Simulation summary

compound, space group, method, result
C4 Ni13 Y4, Cmmm, r²SCAN, unit-cell volume 532.6 Å³; number of formula units Z 2
tetragonal YBa2Cu3O6, -, r²SCAN, unit-cell volume 176.5 Å³; number of atoms in the cell 12
Pd3 Si3 Ti2 Zr1, P3m1, PET-OMat-S (machine-learned potential), unit-cell volume 157.9 Å³; number of atoms in the cell 9; volume per atom 17.54 Å³
Al4Sn, I4/m, LDA, unit-cell volume 182.3 Å³; number of formula units Z 2
Al16 Ca5 Cr2 O48 Si2 Y7, P1, r²SCAN+U, unit-cell volume 867.2 Å³; number of formula units Z 1; volume per atom 10.84 Å³
spinel CdCr2S4, Fd-3m, r²SCANh, unit-cell volume 1086 Å³; number of atoms in the cell 56
Am2 O3 Ti1, Immm, r²SCAN+U, unit-cell volume 177.0 Å³; number of atoms in the cell 12
Ag1 In1 Sn2, P4/mmm, r²SCAN+SOC, unit-cell volume (4 atoms) 97.23 Å³